crystal & space group & theory & result \\
\hline
Ca5P8 & C2/m & PBEsol & unit cell volume 567.6 Å³; number of atoms in the cell 26 \\
Sc₂Ta₃C₄ & No. 12 & r2SCAN & cell volume V 230.1 Å³; number of atoms in the cell 18 \\
Nb₂W₃Mo₄ & No. 164 & r2SCAN & unit cell volume 145.4 Å³; number of atoms in the cell 9 \\
Ge4SSe3 & R-3m & rev-vdW-DF2 & volume of the unit cell (hexagonal axes) 537.1 Å³; number of atoms in the cell 24 \\
Cs₃Sn₂Br₇ & No. 139 & r2SCAN+rVV10 & unit cell volume (Z = 2) 972.7 Å³ \\
NbRh3 & Pm-3m & PBE & unit cell volume (Z = 1) 58.96 Å³ \\
K₃TaS₄ & No. 62 & r2SCAN+rVV10 & unit cell volume (Z = 4) 916.8 Å³; volume per atom 28.65 Å³ \\
HfTa₂N₃ & No. 164 & r2SCAN & cell volume (Z = 1) 65.49 Å³ \\
CaY₃ & No. 187 & PET-OMAD-S (machine-learned potential) & volume of the conventional unit cell (4 atoms) 131.6 Å³; volume per atom 32.90 Å³ \\
Si₃Ge₂Sn & No. 156 & GFN1-xTB (tight binding) & unit cell volume (Z = 1) 144.7 Å³; volume per atom 24.12 Å³ \\
CuPt-ordered Ga₂AsSb & - & PBE+D3 & conventional cell volume (hexagonal axes) 318.7 Å³; number of atoms in the cell 12 \\
Ni2Ga2Si & P-3m1 & LDA & unit cell volume 63.15 Å³; number of formula units Z 1 \\
YBe₂VN₄ & No. 121 & r2SCAN & cell volume 162.2 Å³; number of formula units Z 2; volume per atom 10.14 Å³ \\
GeSn₃O₈ & No. 47 & PBEsol & unit cell volume 126.0 Å³; number of formula units Z 1; volume per atom 10.50 Å³ \\
Co₅Ni₃Cu₂ & No. 38 & SevenNet-l3i5 (machine-learned potential) & conventional cell volume 220.4 Å³; number of atoms in the cell 20 \\
HfTiN₂ & No. 123 & PET-OMat-S (machine-learned potential) & cell volume 43.12 Å³; number of atoms in the cell 4; volume per atom 10.78 Å³ \\